crystal & symmetry & functional & remark & result \\
\hline
F$_5$GeIn & Immm, orthorhombic & r²SCAN shifted to the HSE06 gap & - & lowest photon energy with direct absorption coefficient α$_{dir}$ ≥ 1 μm⁻¹ 5.18 eV; calculated excess of the optical onset over the energy gap 1.14 eV; lowest photon energy with direct absorption coefficient α$_{dir}$ ≥ 10 μm⁻¹ 5.29 eV; direct absorption coefficient at 589 nm 0.00 per μm; theoretical maximum power conversion efficiency of a 0.5 μm thick solar cell from direct absorption 0.0 % \\
VRh2 & Pnma & r²SCAN & - & avg. Bader vol. (V) 8.9 Å^3; avg. Bader vol. (Rh) 16.0 Å^3 \\
Fr2LiCrF6 & P-3m1 & r²SCAN+U & - & in-plane electron effective mass m*$_{ab}$ 20 m_e; electron effective mass along the c axis 42 m_e \\
Ba$_6$Br$_2$FN$_3$ & C2/m, monoclinic & derived from diffusion Monte Carlo on cohesion (with LDA's fixed nodes) and from the RPA on formation and cohesion (on r²SCAN's orbitals) & - & RPA underbinding in the cohesive energy 0.08 eV atom⁻¹ \\
Pb$_4$Th$_5$ & P6$_3$/mcm, hexagonal & r²SCAN & - & optical absorption per unit volume of a small spherical particle in water between 400 and 700 nm 14 μm²/μm³; optical absorption per unit volume of a small spherical particle in water between 700 and 1350 nm 4.3 μm²/μm³ \\
C$_7$H$_8$N$_2$O$_4$ & P$\bar{1}$, triclinic & HSE06 & - & calculated band-gap energy 3.72 eV \\
Cu$_2$OZr$_4$ & Fd$\bar{3}$m, cubic & r²SCAN & - & magnetic moment at the Cu site 0.04 μ_B \\
film of Chevrel-phase Mo$_3$Te$_4$(10$\bar{1}$1) on orthorhombic ScAlN$_2$(010) [wurtzite (10-10)] & - & r²SCAN+rVV10 with HSE06 band edges & this method failed a lab check: a barrier's change between two metals on one substrate & electron injection barrier 2.80 eV; hole injection barrier 1.41 eV \\